## NaTl-type LiZn in Fd-3m, +3.6% shear strain between [001] and [110]
DFT-PBE results
density of states within about 0.2 eV of the Fermi level: 0.317 states/eV per atom
mean Fermi velocity: 9.901 10⁵ m/s
energy relative to the unstrained cell: 2.640 meV/atom
shear stress: 1.665 GPa

## monoclinic SrMnCl4 in P2/c, #13
r2SCAN+U results
density: 3.07 g/cm³
energy above competing phases: 24 meV/atom

## orthorhombic Re3SnSbAs5 in Fmm2, #42
DFT-HSE06 results
calculated band gap: 1.55 eV

## AlBPSb in P3m1, at 9 GPa
DFT-PBEsol results
lowest optical phonon at the zone centre (negative if imaginary): 66.13 cm⁻¹
mean lattice thermal conductivity at 300 K: 69.99 W/(m K)
lattice thermal conductivity across the c axis at 300 K: 82.87 W/(m K)
lattice thermal conductivity along the c axis at 300 K: 44.22 W/(m K)
mean lattice thermal conductivity at 300 K with a single isotope of each element: 72.41 W/(m K)

## orthorhombic Tl3VO4 in Ama2, #40
DFT-r2SCAN results
density: 7.84 g/cm³
energy above competing phases: 22 meV/atom
cohesive energy: 4.44 eV/atom

## triclinic Pb(AsF6)F in P-1, #2
DFT-HSE06 results
calculated least direct gap: 6.07 eV

## monoclinic Zn2P2S6 in C2/m, #12
r2SCAN+D4 results
net moment: 0.00 μB/atom

## hexagonal Sm3Sc3Pd2Sn in P-62m, #189
a learned potential, on a structure that the potential relaxed and DFT didn't results
volume by a learned potential, on a structure that it relaxed and DFT didn't: 24.31 Å³ per atom
formation energy by a learned potential, on a structure that it relaxed and DFT didn't: -0.555 eV per atom
energy above rivals by a learned potential, on a structure that it relaxed and DFT didn't: 139 meV per atom

## α-Ti
DFT-PBEsol results
density: 4.752 g/cm³
mean distance to the nearest neighbour: 2.843 Å
lattice constant a: 2.899 Å
lattice constant c: 4.596 Å
mean distance from the Ti site to its 12 nearest neighbours: 2.871 Å
observed: density = 4508 kg/m³, or 4.508 g/cm³ (hexagonal), a = 2.95, c = 4.683 Å (α, hcp)

## Zr2TaC2N in P-3m1
DFT-PBE results
volume: 12.1 Å³/atom

## B11 TiCu
DFT (LDA) results
calculated band gap: 0.00 eV

## trigonal BaAlSiH in P3m1, #156
PET-OMAD-S (machine-learned potential) results
elastic constant C44: 41.19 GPa
highest zone-centre vibration of the computed cell: 1216 cm⁻¹
Poisson's ratio (Hill average): 0.200
longitudinal speed of sound in a polycrystal: 4.987 km/s
transverse speed of sound in a polycrystal: 3.053 km/s
elastic Debye temperature: 367.5 K

## tetragonal TlCdClF2 in P4mm, #99
rev-vdW-DF2 results
exfoliation energy: 64.2 meV/Å²
depth of a free layer's highest filled level below the vacuum's: 5.80 eV
net moment of a free layer: 0 μB per nm²
calculated excess of a free layer's least direct gap over its band gap: 0.07 eV
calculated excess of a free layer's band gap over the crystal's: -1.44 eV

## SiGeO4 in Cmmm
DFT-PBEsol results
volume: 8.6 Å³/atom

## epsilon-TiH2 in I4/mmm
DFT-r2SCAN results
remark: doubtful
mean Fermi velocity: 2.570 10⁵ m/s

## hexagonal NbB2, at 6 GPa
DFT-PBEsol results
volume: 8.9 Å³/atom

## ZrBeP in P63/mmc
DFT-r2SCAN results
energy of formation: -0.89 eV/atom

## tetragonal CsRbK4O3 in I4mm, #107
DFT-r2SCAN results
net moment: 0.00 μB/atom

## tetragonal YCu2Si2 in I4/mmm, #139
r2SCAN+rVV10 results
spin polarisation of the current, negative for the minority spin: 0.0 %

## tetragonal HgBeTe2 in I-42d, #122
DFT-r2SCAN results
density: 6.85 g/cm³
energy above competing phases: 19 meV/atom
cohesive energy: 2.51 eV/atom

## TiGe in P63/mmc
MACE-MPA-0 (machine-learned potential) results
volume: 21.7 Å³/atom

## tetragonal GaAl2P3 in I-4m2, #119, +1.6% uniaxial strain along [001], other dimensions held
DFT-PBEsol results
mean distance to the nearest neighbour: 2.376 Å
shortest distance from Al to its first shell of neighbours: 2.377 Å
longest distance from Al to its first shell of neighbours: 2.380 Å

## tetragonal LuIn7 in P4/mmm, #123
DFT-r2SCAN results
volume: 25.1 Å³/atom

## trigonal Ti4S5Se3 in P3m1, #156, P3m1 order with 10% unlike pairs
PET-MAD-S 1.6 (machine-learned potential) results
remark: doubtful: it includes the strain energy of another functional's geometry
energy relative to the P3m1 order with 25% unlike pairs: 0.835 meV/atom